Computed values

[r²SCAN] HfNiCu2 (Pmmn): average formation energy E_f for a vacancy set = 1.49 eV
[r²SCAN] HfNi4Pt (F-43m): average formation energy E_f for a vacancy set = 1.73 eV
[r²SCAN] CuIn3Nd2 (P3m1): average formation energy E_f for a vacancy set = 1.51 eV